Calculated properties

We ran HSE06 on Co4 Fe1 Sn1 Zn2 [No. 123] and found that its net magnetization is 1.11 μB per atom. When Ag2 Cr2 Mn1 Se6 [No. 12] is calculated with r2SCAN, the net magnetization is 0.00 μB per atom. When S3 Se2 Te1 V3 [No. 156] is calculated with HSE06+D3(BJ), the net magnetization is 0.34 μB per atom. When Cr5 Mn2 O12 Sb1 [No. 2] is calculated with r2SCAN+U, the net magnetization is 0.00 μB per atom. We ran PBEsol on Ga1 Mn5 [No. 65] (+1% biaxial strain in the (001) plane) and found that its net magnetization is 0.57 μB per atom. We ran MGGAC on Ga1 Mn2 Ti1 [No. 225] (+2.4% biaxial strain in the (001) plane, other dimensions held) (remark: doubtful) and found that its net magnetization is 1.32 μB per atom. When Na2Ni3O5 [P-1] is calculated with r2SCAN+U, the net magnetization is 0.00 μB per atom. We ran r2SCAN+U on B1 Bi1 Co2 O10 P2 [No. 11] and found that its net magnetization is 0.00 μB per atom. We ran r2SCAN+rVV10 on CsLiBe2I3BrCl2 [P1] and found that its net magnetization is 0.00 μB per atom. When Pa1 Rb1 Se2 [No. 166] is calculated with r2SCAN+rVV10, the net magnetization is 0.00 μB per atom. We ran r2SCAN+rVV10 on Ac5 F3 Sb4 [No. 5] and found that its net magnetization is 0.00 μB per atom. We ran r2SCAN on Nb1 O3 Sc1 [No. 61] and found that its net magnetization is 0.00 μB per atom. When As1 Co1 Ni14 [No. 38] is calculated with r2SCAN, the net magnetization is 0.68 μB per atom. We ran r2SCAN on Co2 Ni1 Ru1 [No. 8] (+1.5% biaxial strain in the (010) plane) and found that its net magnetization is 1.25 μB per atom. We ran r2SCAN on Fe6 Mn1 V5 [No. 65] and found that its net magnetization is 0.69 μB per atom. When Co1 Pt2 Sc3 [No. 123] (-0.75% biaxial strain in the (001) plane) is calculated with LDA (remark: doubtful), the net magnetization is 0.02 μB per atom. We ran r2SCAN on Nb4 Si3 V1 [No. 140] and found that its net magnetization is 0.00 μB per atom. We ran r2SCAN+rVV10 on C10H16CoN2O4S4 [No. 14] and found that its net magnetization is 0.08 μB per atom. We ran r2SCAN+rVV10 on O6 Sn1 Sr2 W1 [No. 148] and found that its net magnetization is 0.00 μB per atom. We ran r2SCAN+U on Bi1 Cd1 Fe1 O4 [No. 63] and found that its net magnetization is 0.00 μB per atom. When CaFePdGe2 [I-4m2] is calculated with r2SCAN, the net magnetization is 0.00 μB per atom. When ordered AgHf0.5Ti0.5O5As [No. 33] is calculated with r2SCAN+rVV10, the net magnetization is 0.00 μB per atom. When B8 O3 Sc7 [No. 187] is calculated with r2SCAN, the net magnetization is 0.00 μB per atom. When ordered AgGaSe1.5S0.5 [No. 5] is calculated with HSE06, the net magnetization is 0.00 μB per atom. We ran r2SCAN on Al2 Co2 Ge1 [No. 164] and found that its net magnetization is 0.00 μB per atom. We ran HSE06 on Co1 Mo3 [No. 71] (+0.5% uniaxial strain along [001]) and found that its net magnetization is 0.60 μB per atom. We ran TM on Cd1 F6 Ir1 [No. 148] (on the lattice of HgIrF6) and found that its net magnetization is 0.12 μB per atom. When Ca9 In3 O2 [No. 12] is calculated with r2SCAN, the net magnetization is 0.03 μB per atom. When RbCaMn2Cl8 [P-3] is calculated with r2SCAN+U+rVV10, the net magnetization is 0.75 μB per atom. When Se3 Te1 Ti1 V1 [No. 8] is calculated with HSE06+D3(BJ), the net magnetization is 0.25 μB per atom. We ran r2SCAN on Ba4 Ir3 Lu1 O12 [No. 166] and found that its net magnetization is 0.00 μB per atom. When Fe3 Pt1 Sc2 [No. 194] is calculated with r2SCAN, the net magnetization is 1.08 μB per atom.